sodium calcium orthosilicate (P2_13, #198), compare: mixture by PBEsol against the same mixture => energy in PBEsol above the mixture of its competing phases 63 meV per atom
hexagonal Al4SiC4, compare: mixture by PBEsol against the same mixture => energy in PBEsol above the mixture of its competing phases 48 meV per atom
lutetium orthoaluminate (R-3, #148), compare: mixture by PBEsol against the same mixture => energy in PBEsol above the mixture of its competing phases 28 meV per atom
VCr2C2 (Cmcm, #63), compare: mixture by PBEsol against the same mixture => energy in PBEsol above the mixture of its competing phases 81 meV per atom
PrNiH3 (Cmcm, #63), compare: mixture by PBEsol against the same mixture => energy in PBEsol above the mixture of its competing phases 61 meV per atom